DFT results

Y2SSeH2 (P-3m1, no. 164) / DFT (r2SCAN) / average volume per atom 16 Å^3/atom
SnO2 (P3_221, no. 154) / DFT-PBEsol / maximum zone-centre phonon frequency ω_max of the modelled cell 760.3 1/cm
SiO2 (P6_322, no. 182), -3% uniaxial deformation along [1-100], cell otherwise fixed / HSE06+BSE / lowest direct exciton binding energy 1.351 eV / refractive index at 589 nm including excitonic effects 1.524; vs experiment: unstrained SiO2 (amorphous): refractive index = 1.46 (glass); unstrained SiO2 (α-quartz, P3121): exciton binding energy = 0.6 eV (single crystal, approximate, absorption edge minus first exciton peak)
MgMoTeO6 (P2_12_12, no. 18) / r2SCAN+rVV10 / percentage change in lattice constant a for a volume change of 1% 0.12 / axial strain εb (%) at a volume strain of 1% 0.26 / percent change in lattice parameter c per 1% change in volume 0.62
CaAl2I8 (C2/m, no. 12) / r2SCAN+rVV10 / C46 -1.3 GPa
Mn2Ga2Si (P-3m1), neutral Si vacancy, Si-rich / DFT (r2SCAN) / unrelaxed defect formation energy 1.95 eV
CaAgZn2F8 (I-4m2, no. 119) / DFT (r2SCAN) / θCW -48 K
Li3HoSb2 (P-3m1), interstitial Sb, in the growth that favours it most / r2SCAN with HSE06 band edges (remark: further charges may be stable) / defect formation energy ΔHD,q (q = 0, EF = EV) 3.48 eV / defect formation energy ΔHD,q (q = -1, EF = EV) 3.49 eV
Ga2AlAs2Sb (Pm), neutral Sb-on-As antisite (site 3 of 4), 24-atom cell / DFT (r2SCAN) / avg. 1NN radial relaxation around the defect (+ outward, − inward) 0.115 Å / largest displacement magnitude among host-lattice atoms 0.159 Å
SrPd3O4(110) slab (Pm-3n, no. 223), Pd-terminated, with PdO2 beneath / DFT (r2SCAN) / work function φ 4.4 eV
Cs3CdCl5 (I4/mcm, no. 140) / r2SCAN+SOC / electronic band gap at the r2SCAN+SOC level 4.16 eV
CsNdO2 (P6_3/mmc, no. 194), n-type conduction / r2SCAN+SOC / thermopower at 600 K for a doping level of 1e+18 cm⁻³ -611 μV/K / thermopower at 600 K for a doping level of 1e+19 cm⁻³ -414 μV/K / thermopower at 600 K for a doping level of 1e+20 cm⁻³ -223 μV/K / thermopower at 600 K for a doping level of 1e+21 cm⁻³ -70 μV/K
monoclinic InTaO4, n-type conduction / r2SCAN+SOC / thermopower at 600 K for a doping level of 1e+18 cm⁻³ -689 μV/K / thermopower at 600 K for a doping level of 1e+19 cm⁻³ -491 μV/K / thermopower at 600 K for a doping level of 1e+20 cm⁻³ -297 μV/K / thermopower at 600 K for a doping level of 1e+21 cm⁻³ -141 μV/K
rock-salt MgS / r2SCAN+rVV10 / shear modulus (isotropic average) 59.0 GPa / isotropic modulus of elasticity E 143 GPa / isotropic Poisson's ratio 0.209 / stiffness matrix element C11 157 GPa / stiffness matrix element C12 43.7 GPa / stiffness matrix element C13 43.7 GPa
BaCaCu2P2 (P-3m1, no. 164) / DFT (r2SCAN) / ε2^inter(0.5 eV) 0.42 / ε2^inter(0.75 eV) 0.28 / ε2^inter(1 eV) 0.31 / ε2^inter(1.25 eV) 2.6 / ε2^inter(1.5 eV) 4.5 / ε2^inter(2 eV) 8.6
NbWRh6 (P-6m2, no. 187) / DFT (r2SCAN) / L* (CIELAB colour) 84 / CIE 1976 a* coordinate 1 / b* coordinate in CIELAB colour space -4 / metric chroma C*ab 4